DFT (r2SCAN) gives KZrSnF7 in Pmna, #53 a calculated smallest direct gap including spin–orbit coupling (SOC) of 4.49 eV.